Calculated properties

With r²SCAN+SOC, we obtain for holes in TiHf2Mg3N6 (space group C2/m) (remark: The undoped crystal's own electrons and holes change the coefficient by 10 μV/K or more up to 10¹⁸ per cm³ at 900 K, and the second set's often at heavier doping and lower temperature too. Those values hang on the gap, and on giving electrons and holes the same relaxation time. r2SCAN usually makes a gap too narrow. HSE06 gives these bands a gap of 1.73 eV) a max. power factor/τ (T = 300 K) of 16 ×10¹⁰ W/(m K² s), a max. power factor/τ (T = 600 K) of 45 ×10¹⁰ W/(m K² s) and a max. power factor/τ (T = 900 K) of 73 ×10¹⁰ W/(m K² s).
With r2SCAN, we obtain for Yb2RhIrO6 (space group C2/m) a plasma frequency of 0.62 eV, a root-mean-square Fermi velocity of 0.44 ×10⁵ m/s, a resistivity–mean free path product (ρλ) of 72.2 ×10⁻¹⁶ Ω m², an ωp,min of 0.36 eV, a ħω_p (max) of 0.78 eV and a best-axis ρλ of 46.3 ×10⁻¹⁶ Ω m².
Calculations on AgScTe2 (space group P-4m2) with r²SCAN+rVV10 yield an effective hole mass parallel to the ab plane of 0.99 m_0 and a c-axis hole effective mass of 1.4 m_0.
With r2SCAN, we obtain for Ba2InGaO5 (space group Imma) (at 300 K) a cubic anharmonic force as a percentage of the harmonic force at classical thermal displacements of 18, a 100 × τ_4ph⁻¹/τ_total⁻¹ for heat-carrying modes of 18 and a percent of lattice heat conduction due to interband phonon tunneling of 25.
Calculations on a film of Nb4O5(100) on Ru(10-11) with r²SCAN+rVV10 yield an ideal work of separation (W_sep) of 4.68 J m-2, a smallest cross-interface atomic separation of 2.01 Å and an interfacial contact potential of -1.01 eV.
Calculations on SnPb5STeSe4 (space group Cm) with PBEsol yield a mean atomic volume of 28.3 Å³/atom.
Calculations on Sn4ZnPt3Ba2 (space group P-4m2) with r2SCAN yield an Im ε_inter at ħω = 3 eV of 6.2 and an Im ε_inter at ħω = 5 eV of 7.4.
With r²SCAN+rVV10, we obtain for ZrSeS (space group Pmn2_1) an in-plane me* of 0.65 m_0, an electron effective mass for density of states calculations of 3.0 m_0, a Nc at 300 K of 1.3e+20 cm^-3, a spacing of the two lowest CBs of 0.00 eV, a hole effective mass mh* of 0.64 m_0 and a hole effective mass parallel to the layers of 0.79 m_0.
Calculations on BiSn2Sb2 (space group R-3m) with r²SCAN+rVV10 yield an ε′(633 nm) of -39 and an imaginary permittivity ε″ at 633 nm of 13.
With r²SCAN+U, we obtain for RhGaCoO4 (space group P4_122) an rms thermal displacement of O atoms parallel to c at 298 K of 0.067 Å and a square root of the mean-square displacement (MSD) of O along an axis normal to c at 298 K of 0.067 Å.
Calculations on a random alloy of In0.369Ga0.631P (space group F-43m) with HSE06 yield a computed SOC-corrected band gap of 2.13 eV and a computed bowing parameter b of the energy gap of 0.73 eV.
With HSE06, we obtain for a neutral Si-on-Bi antisite in Sc5Si2Bi (space group Fmmm) (32-atom cell, from the pure elements) (remark: doubtful: it includes the strain energy of another functional's geometry) a formation energy E_f of 0.09 eV.
With r²SCAN+rVV10 with HSE06 band edges, we obtain for an InS(101)/Na2PtO2(011) stack a barrier height for holes going from InS to Na2PtO2 of -0.90 eV and a barrier height for electrons going from Na2PtO2 to InS of -2.20 eV.
With r²SCAN+rVV10, we obtain for Cd5Se4S (space group P3m1) a mean atomic volume of 27.7 Å³/atom.
Calculations on Pt2NiSc2 (space group Immm) with r2SCAN yield a mean atomic volume of 17.3 Å³/atom.
With r2SCAN, we obtain for ZnCu6Ge (space group P-6m2) an intrinsic resistivity at 300 K of 7.0 micro-ohm cm.